Computed values

beta-ThNa2F6 by r2SCAN -> incompressibility 58 GPa
Ba2ZrO3F2 in Imm2 by r2SCAN+rVV10 -> V/N 16.4 A^3/atom
orthorhombic BeZnCaN2 in Fmmm by r2SCAN with independent particles and HSE06's gap, where absorption reaches 1 per μm (remark: by direct transitions alone, 0.33 eV above the indirect gap) -> E(α = 1 μm⁻¹) 3.38 eV
tetragonal VSrHO2 in P4/mmm, double counting: following, kelvin: 600 by PBEsol+DMFT at 600 K -> proportion of states on the magnetic ions at the poorer edge of the DMFT band gap, defined as 0 if the gap is absent or set by a broad band 0.0 %
rhombohedral ordered Mg0.5Cd0.5In0.5Ga1.5O4 in R3m, neutral In-on-Ga antisite, 28-atom supercell by PBEsol -> theoretical max. energy gap near E_F 1.859 eV, theoretical highest occupied to lowest unoccupied eigenvalue gap 1.859 eV
BiNiO(AsO4) in P-1 by r2SCAN+U -> net magnetization 0.00 μB/atom
orthorhombic PdMnCs2Cl6 in Cmcm by r2SCAN+U+rVV10 -> mass per unit volume 4.14 g/cm^3, energy relative to competing phases 15 meV atom⁻¹
I-WCu2Se4 by r2SCAN+rVV10 -> electron DOS mass 2.29 m₀, lightest principal electron mass 1.35 m₀, maximum directional electron effective mass 3.25 m₀, energy of the next band above the CBM at the same k-point, relative to the CBM 0.05 eV, valence-band DOS effective mass 2.13 m₀, hole effective mass in the lightest direction 0.81 m₀
spinel Ni3O4 by HSE06 -> bandgap calculated with the HSE06 hybrid functional 0.00 eV
cubic Pb2MgTeO6 in Fm-3m, (001) plane strained biaxially by -0.5% by PBE -> strain-induced change in total energy 0.529 meV atom⁻¹, ⟨σ_∥⟩ (tension positive) -1.063 GPa
cubic MoNb in Pm-3m by r2SCAN -> ν (Hill average) 0.341, isotropic aggregate V_P 5.937 km s⁻¹, S-wave velocity of the polycrystalline material 2.914 km s⁻¹, elastic Debye temperature θ_D 381.3 K [observed: Nb0.5Mo0.5 (alloy, bcc, Im-3m): Debye temperature = 380 K (calorimetric)]
monoclinic Li7AlO10P2 in P2_1 by r2SCAN -> mass per unit volume 2.51 g/cm^3, cohesive energy per atom 5.07 eV/atom